Calculations on cubic NiRu7 [Im-3m, no. 229] with DFT (PBEsol) yield a unit-cell volume of 214.1 Å³, a number of atoms in the cell of 16 and a volume per atom of 13.38 Å³.
With r2SCAN meta-GGA, we obtain for Ba2PtPdGa6 [R-3m] a conventional cell volume (hexagonal axes) of 672.3 Å³ and a number of atoms in the cell of 30.